DFT results

Compound & System & Method & Remark & SD of the (+1/0) level above EV over sites [eV] \\
\hline
Hf16.67Si16.67O66.67 glass & interstitial Li atom (Li_i) & hybrid DFT (HSE06) & this method failed its lab check; a learned potential made the glass; the carrier often lies away from the defect & 0.20 \\